AM05 run on AuPt (Pm3̄m) finished: conventional cell volume (Z = 1) = 31.81 Å³, volume per atom = 15.90 Å³
r2SCAN+rVV10 run on BiPtI (F-43m) finished: conventional cell volume (48 atoms) = 1524 Å³, volume per atom = 31.75 Å³
r2SCAN meta-GGA run on LiHgGaF6 (P-31c) finished: conventional cell volume = 220.9 Å³, number of atoms in the cell = 18
DFT (PBEsol) run on Mn₂Ag₂MgO₆ (R3̄) finished: conventional cell volume (hexagonal axes) = 370.6 Å³, number of formula units Z = 3
PET-OMat-S (machine-learned potential) run on Ta2Rh2In (I4/mmm) finished: conventional cell volume (10 atoms) = 172.1 Å³
BEEF-vdW run on SnHf₂Se₆ (P3̄1m) finished: conventional cell volume = 257.6 Å³, number of formula units Z = 1
DFT-LDA run on Al2B3P4Sb (R3m) finished: conventional cell volume (hexagonal axes) = 477.0 Å³, number of atoms in the cell = 30
MACE-MPA-0 (machine-learned potential) run on Ni₂CoSb₈ (P1̄) finished: conventional cell volume = 251.6 Å³, number of formula units Z = 1
MACE-MPA-0 (machine-learned potential) run on RuV₅Ge₂ (P4̄m2) finished: conventional cell volume = 106.1 Å³, number of atoms in the cell = 8
r2SCAN+rVV10 run on FeMgRb₂H₆ (P3̄m1) finished: conventional cell volume (Z = 1) = 145.2 Å³, volume per atom = 14.52 Å³
HSE06 hybrid DFT run on CdSrCs₂Sb₂ (P4̄m2) finished: conventional cell volume = 252.1 Å³, number of formula units Z = 1
DFT (PBEsol) run on MgCd₅STe₅ (Pmm2) finished: conventional cell volume = 384.6 Å³, number of formula units Z = 1